First-principles data

## ordered Hf0.8Zr0.2C (space group I4/m)
DFT-HSE06 results
computed band gap: 0.00 eV

## Al2CNiSc3 (space group Fd-3m)
DFT-r2SCAN results
G-modulus: 87.5 GPa
Young's modulus: 212 GPa
Poisson's ratio: 0.21
crystal density: 3.91 g/cm³
modulus of hydrostatic compression: 122 GPa
universal anisotropy index (5G_V/G_R + K_V/K_R − 6): 0.02

## FeNi6Sb (space group P4/mmm)
PET-OMat-S (machine-learned potential) results
remark: without LO-TO splitting
highest optical phonon frequency at Γ: 273 cm-1

## Br6KLaSr (space group P-31c)
r2SCAN+rVV10 results
ΔE_hull: 74 meV/atom
cohesive energy per atom: 3.99 eV/atom
crystal density: 3.56 g/cm³

## Mg2S4SeZn3 (space group I-4m2)
DFT-r2SCAN results
ΔE_hull: 41 meV/atom
cohesive energy per atom: 3.41 eV/atom
crystal density: 3.51 g/cm³

## GaPt3Ti (space group C2/c)
DFT-r2SCAN results
titanium electric field gradient (V_zz): -1.53 ×10²¹ V/m²
Ti quadrupolar asymmetry parameter η_Q: 0.73
absolute value of the nuclear quadrupole coupling constant of titanium: 9.13 MHz
maximum titanium nuclear quadrupole resonance (NQR) frequency: 1.84 MHz
gallium electric field gradient (V_zz): 1.93 ×10²¹ V/m²
Ga quadrupolar asymmetry parameter η_Q: 0.71

## BHf3N2 (space group Immm)
vdW-DF3-opt2 results
remark: doubtful: it includes the strain energy of another functional's geometry
E_form: -1.59 eV/atom

## ordered ferroelectric Hf0.5Zr0.5O2, arsenic hopping between interstitial positions, -1 charge state
DFT-r2SCAN results
energy barrier for migration along [0 0 1]: 0.57 eV
activation barrier for migration along the (0 1 0) plane (upper bound): 1.39 eV
upper bound on the 3D migration barrier: 2.20 eV

## Rh3RuV4 (space group Pmc21)
DFT-r2SCAN results
magnetic moment per atom: 0.00 μB per atom

## GePt2Y (space group Cmcm)
DFT-r2SCAN results
plasma energy: 3.65 eV
rms electron group velocity at E_F: 5.28 ×10⁵ m/s
ρ·λ: 21.0 ×10⁻¹⁶ Ω m²
lowest free-carrier plasma energy: 2.87 eV
largest intraband plasma frequency: 4.68 eV
ρλ product along the best axis: 13.1 ×10⁻¹⁶ Ω m²

## RbKSiTe2Se (space group C2/m)
r2SCAN+rVV10 results
number of electrons in occupied 4p states per Rb atom: 6.0
occupied Rb 4p band center relative to the valence band maximum: -10.97 eV
number of electrons in occupied 3p states per K atom: 6.0
occupied K 3p band center relative to the valence band maximum: -13.73 eV
number of electrons in occupied 3p states per Si atom: 2.4
number of electrons in occupied 5s states per Te atom: 1.8

## NpO5Sr2 (space group C2/c)
DFT-HSE06 results
computed minimum vertical gap between the valence and conduction bands: 4.10 eV

## scheelite-type F4SrZn, oxygen at the fluorine position (O_F)
r2SCAN with HSE06 band edges results
ZPL energy for electron capture by the 0 charge state: 4.08 eV
structural relaxation energy after a defect of charge 0 captures an electron: 2.30 eV
average phonon energy for electron capture in charge state 0: 29 meV
S (Huang–Rhys, lower bound) for e⁻ capture at q = 0: 79.7
classical barrier height E_b for radiationless electron capture at defect charge 0: 0.35 eV
E_em (radiative e⁻ capture, initial charge 0): 1.79 eV

## MoNb9O25 (space group C2)
DFT-HSE06 results
conduction-band effective mass: 0.80 m_e

## I6K2LiNa3 (space group C2/m)
r2SCAN+rVV10 results
ΔE_hull: 29 meV/atom
cohesive energy per atom: 2.80 eV/atom
crystal density: 3.60 g/cm³
SOC-corrected formation energy: -1.485 eV/atom

## TaSe2 (space group R-3m), (10-110) surface, ending in half a plane of Se over Ta
r2SCAN+rVV10 results
change in distance of the outermost Se atoms from the slab midplane on relaxation: -0.01 angstrom

## Ce3HfK4Se8 (space group R-3m)
r2SCAN+rVV10 results
DOS at E_F: 0.46 per eV per atom

## Co2La2SiSn (space group P4mm)
DFT-r2SCAN results
cobalt electric field gradient (V_zz): 0.75 ×10²¹ V/m²
Co quadrupolar asymmetry parameter η_Q: 0.11
absolute value of the nuclear quadrupole coupling constant of cobalt: 7.64 MHz
maximum cobalt nuclear quadrupole resonance (NQR) frequency: 1.63 MHz
tin electric field gradient (V_zz): 0.09 ×10²¹ V/m²
Sn quadrupolar asymmetry parameter η_Q: 0.00

## NaCuZrSe3 (space group Pnma)
DFT-r2SCAN results
G-modulus: 18 GPa
Young's modulus: 46 GPa

## cadmium cyanamide (11-20) (R-3m) covered by BST50 (100) (I4mm) [perovskite (110)]
r2SCAN+rVV10 with HSE06 band edges results
valence band offset E_v(BaSrTi2O6) − E_v(CdCN2): -1.13 eV
conduction band offset E_c(BaSrTi2O6) − E_c(CdCN2): -1.42 eV

## AsSiTe2Ti2 (space group P-4m2)
r2SCAN+rVV10 results
11 component of the elastic stiffness tensor in Voigt notation: 174 GPa
12 component of the elastic stiffness tensor in Voigt notation: 47.5 GPa
13 component of the elastic stiffness tensor in Voigt notation: 20.5 GPa
33 component of the elastic stiffness tensor in Voigt notation: 47.2 GPa
44 component of the elastic stiffness tensor in Voigt notation: 19.3 GPa
66 component of the elastic stiffness tensor in Voigt notation: 71.6 GPa

## C8H6I4 (space group P-1), at 4.5 GPa
rVV10 results
cell volume per atom: 13.8 Å³/atom

## S6Sr2Tl3U (space group C2/m)
r2SCAN+rVV10 results
ΔE_hull: 0.0 meV/atom
cohesive energy per atom: 4.45 eV/atom
crystal density: 6.07 g/cm³
SOC-corrected formation energy: -1.473 eV/atom

## MnC6N2H4Br2 (space group P21)
r2SCAN+rVV10 results
11 component of the elastic stiffness tensor in Voigt notation: 31.4 GPa
12 component of the elastic stiffness tensor in Voigt notation: 12.2 GPa
13 component of the elastic stiffness tensor in Voigt notation: 6.7 GPa
22 component of the elastic stiffness tensor in Voigt notation: 47.9 GPa
23 component of the elastic stiffness tensor in Voigt notation: 14.0 GPa
33 component of the elastic stiffness tensor in Voigt notation: 13.0 GPa

## a-Si0.85Ge0.15O2
r2SCAN+rVV10 results
remark: a learned potential made the glass; the cells have voids
average Born effective charge of Ge: 3.18 e
average Born effective charge of O: -1.61 e
average Born effective charge of Si: 3.23 e

## Br8Ga2RbTl (space group R-3)
r2SCAN + spin-orbit coupling results
spin-orbit-induced spin splitting in the valence band: 0.00 meV
spin-splitting parameter α of the valence band: 0.00 eV Å
spin splitting Δ_CB: 0.00 meV
spin-splitting coefficient α_CB: 0.00 eV Å

## AsMg2N3 (space group Cmc21)
DFT-r2SCAN results
NN As–N separation: 1.76 angstrom
NN Mg–N separation: 2.07 angstrom

## PtRh2Sb (space group P4/mmm)
DFT-r2SCAN results
plasma energy: 3.37 eV
rms electron group velocity at E_F: 3.15 ×10⁵ m/s
ρ·λ: 14.5 ×10⁻¹⁶ Ω m²
lowest free-carrier plasma energy: 3.23 eV
largest intraband plasma frequency: 3.44 eV
ρλ product along the best axis: 13.9 ×10⁻¹⁶ Ω m²

## CePd2Si (space group Pnma)
DFT-r2SCAN results
Bader partial charge averaged over Ce sites: 1.53 e
Bader partial charge averaged over Pd sites: -0.76 e
Bader partial charge averaged over Si sites: -0.01 e

## NiV (space group P21/m)
OFR2 results
E_form: -0.18 eV/atom

## a-Hf0.33Zr0.31Ta0.21Al0.15O2.03
r2SCAN with HSE06's shift results
remark: a learned potential made the glass
computed Tauc gap: 4.960 eV
refractive index n at λ = 633 nm: 2.093

## At6Cs2LaLi (space group Fm-3m)
r2SCAN+rVV10 results
energy separation between the two highest valence bands: 0.00 eV